With HSE06+BSE, we obtain for a nanosheet of GaSF (P3m1, trigonal) (2L) a lowest direct exciton binding energy of 0.554 eV.
Calculations on BeCaO2 (I-42d) (+1% biaxial strain in the (001) plane) with HSE06+BSE yield a lowest direct exciton binding energy of 0.817 eV, a reflectance R at λ = 589 nm of 10.26 % and a n at 589 nm of 1.942.
Experimentally, SiO2 (P6222) has a refractive index of 1.54 (high (β) quartz, at 589 nm, mean over directions, high-temperature form). Experimentally, SiO2 (α-quartz, P3121) has an exciton binding energy of 0.6 eV (single crystal, approximate, absorption edge minus first exciton peak). With G0W0+BSE, we obtain for beta-quartz SiO2 a lowest direct exciton binding energy of 1.157 eV and a refractive index at 589 nm including excitonic effects of 1.524.
With HSE06+BSE, we obtain for tetragonal SiS2 (I-42d) a lowest direct exciton binding energy of 0.352 eV, a lowest bright exciton energy of 4.031 eV and a refractive index at 589 nm including excitonic effects of 2.429.
With HSE06+BSE, we obtain for Sr2LuSbO6 (C2/m, monoclinic) (remark: doubtful) a lowest direct exciton binding energy of 0.670 eV.
Calculations on S (C2/c) (+1.5% shear strain between [010] and [001]) with HSE06+BSE yield a lowest direct exciton binding energy of 0.665 eV and a lowest bright exciton energy of 2.467 eV.
Experimentally, SrO (Fm-3m) has a refractive index of 1.87 (average index). With HSE06+BSE, we obtain for zincblende SrO (F-43m, cubic) a lowest direct exciton binding energy of 0.692 eV, a lowest bright exciton energy of 3.864 eV and a refractive index at 589 nm including excitonic effects of 2.004.
With HSE06+BSE, we obtain for CaAgAsO4 (Cmcm, orthorhombic) a lowest direct exciton binding energy of 0.719 eV and a refractive index at 589 nm including excitonic effects of 1.926.
With HSE06+BSE, we obtain for KCuC2 (P42/mmc, tetragonal) a lowest direct exciton binding energy of 0.955 eV and a lowest bright exciton energy of 2.466 eV.
Calculations on KClF6 (R-3m, rhombohedral) ((11-20) biaxial strain, ε = -0.8%) with HSE06+BSE yield a lowest direct exciton binding energy of 2.733 eV and a lowest bright exciton energy of 2.547 eV.
Calculations on Ba2ZrSnO6 (Fm-3m) (at 4.5 GPa) with HSE06+BSE yield a lowest direct exciton binding energy of 0.535 eV and a refractive index at 589 nm including excitonic effects of 2.147.
Calculations on NaLiTeO4 (I-4, tetragonal) (+2.4% [110] uniaxial strain, lateral dimensions fixed) with G0W0+BSE yield a lowest direct exciton binding energy of 2.710 eV, a lowest bright exciton energy of 5.338 eV and a refractive index at 589 nm including excitonic effects of 1.576.
When CaO (lime, Fm-3m) at ambient pressure is measured, the refractive index is 1.838 (at 589 nm). Calculations on CsCl-type CaO (pressurized to 6 GPa) with HSE06+BSE yield a lowest direct exciton binding energy of 0.366 eV, a lowest bright exciton energy of 4.428 eV and a refractive index at 589 nm including excitonic effects of 2.158.
When unstrained NaF (Fm-3m) is measured, the exciton binding energy is 0.8 eV and the refractive index is 1.3255 (at 589 nm, 293 K). Calculations on rocksalt NaF (Fm-3m, cubic) ((111) biaxial strain, ε = +3%) with HSE06+BSE yield a lowest direct exciton binding energy of 1.822 eV, a lowest bright exciton energy of 6.506 eV and a refractive index at 589 nm including excitonic effects of 1.417.
With HSE06+BSE, we obtain for cubic perovskite KYbF3 (Pm-3m, cubic) a lowest direct exciton binding energy of 1.325 eV, a lowest bright exciton energy of 7.183 eV, an energy at which optical absorption first reaches 10 per micrometre of 6.988 eV, a reflectance R at λ = 589 nm of 4.152 %, a n at 589 nm of 1.512 and a n at 193 nm of 1.788.
Calculations on MgCN2 (R-3m, rhombohedral) with HSE06+BSE yield a lowest direct exciton binding energy of 1.437 eV and a refractive index at 589 nm including excitonic effects of 1.922.